Simulation summary

formula & symmetry & system & theory & remark & result & lab value \\
\hline
CsKNa2Te2 & C2/m, monoclinic & - & DD-r2SCANH & - & theoretical largest spacing between adjacent energy levels near the Fermi level 3.663 eV; theoretical HOMO-LUMO energy gap ΔEHL 3.663 eV & - \\
Hf2ZrS4Se2 & - & neutral S vacancy (site 3 of 4) in a sheet, 27-atom cell & HSE & - & theoretical largest spacing between adjacent energy levels near the Fermi level 1.453 eV; max. atomic spin moment ms 0.222 μ_B & - \\
K2Mg2Si2O7 & P-31m & - & GGA-PBEsol & - & theoretical largest spacing between adjacent energy levels near the Fermi level 5.082 eV; theoretical HOMO-LUMO energy gap ΔEHL 5.082 eV & - \\
MgCN2 (magnesium cyanamide) & R-3m, rhombohedral & Pd(Mg) defect, 1 in 16 & LDA & - & theoretical largest spacing between adjacent energy levels near the Fermi level 2.059 eV; theoretical HOMO-LUMO energy gap ΔEHL 0.516 eV & - \\
K2LiCrF6 & Fm-3m & Pt substituting for Cr, 1 in 4 & GGA-PBEsol & doubtful: the moment doesn't fit the electron count, so bands are partly filled on this k-mesh & theoretical largest spacing between adjacent energy levels near the Fermi level 0.996 eV; theoretical HOMO-LUMO energy gap ΔEHL 0.000 eV & - \\
Y3Sc2In2N7 & R3m, rhombohedral & Y(Sc)^× defect (site 2 of 2), 42-atom cell & HSE & - & theoretical largest spacing between adjacent energy levels near the Fermi level 1.900 eV; theoretical HOMO-LUMO energy gap ΔEHL 1.900 eV & - \\
Tl2GeS3 & P-1 & Nb substituting for Ge, 1 in 6 & rVV10 & doubtful & theoretical largest spacing between adjacent energy levels near the Fermi level 0.783 eV & undoped Tl2GeS3 (P-1): band gap = 2.3 eV \\
CuAlSnSe4 & Imma, orthorhombic & Cd(Cu) defect, 1 in 4 & HSE & - & theoretical largest spacing between adjacent energy levels near the Fermi level 0.557 eV; theoretical HOMO-LUMO energy gap ΔEHL 0.000 eV & undoped CuAlSnSe4 (tetragonal): band gap = 1.9 eV \\